{"compound": "perovskite YFO", "method": "DFT (PBEsol)", "remark": "in its own antiferromagnetic order", "total spin moment [μB per formula unit]": 0.00}
{"compound": "orthorhombic Ca3TiOS4", "space_group": "Pca2_1, #29", "method": "r2SCAN meta-GGA", "total spin moment per formula unit [μB]": 0.00}
{"compound": "hexagonal HfMn6Sn6", "space_group": "P6/mmm, #191", "method": "r2SCAN meta-GGA", "remark": "other calculations of this phase find no net moment", "total spin moment [μB per formula unit]": 20.32}
{"compound": "tetragonal LaRhSi3", "space_group": "I4mm, #107", "method": "r2SCAN meta-GGA", "net moment per formula unit [μB]": 0.00}